Crystal, Space group, Functional, Result
Rb2NbI2Cl4, Fmmm, r²SCAN+rVV10, E(VB) − E(VB−1) in the spin channel of the valence-band maximum 1.31 eV
(NH4)2Co[B6O7(OH)6]2·4H2O, P-1, r²SCAN+U+rVV10, E(VB) − E(VB−1) in the spin channel of the valence-band maximum 0.13 eV; splitting between the highest spin-up and highest spin-down valence states 0.26 eV
BaNpF6, Fm-3m, r2SCAN meta-GGA, E(VB) − E(VB−1) in the spin channel of the valence-band maximum 0.00 eV
lithium radium iridium oxide LiRa3IrO6, C2/c, r2SCAN meta-GGA, E(VB) − E(VB−1) in the spin channel of the valence-band maximum 0.26 eV
Tl2TcClF5, I4mm, r2SCAN meta-GGA, E(VB) − E(VB−1) in the spin channel of the valence-band maximum 0.00 eV
Ra2Mn2OSe2F2, I4/mmm, r2SCAN meta-GGA, E(VB) − E(VB−1) in the spin channel of the valence-band maximum 1.03 eV
K2BaPuO4, P2/m, r2SCAN meta-GGA, E(VB) − E(VB−1) in the spin channel of the valence-band maximum 0.15 eV
Ce2Br2Cl3, C2/m, r²SCAN+U, E(VB) − E(VB−1) in the spin channel of the valence-band maximum 0.80 eV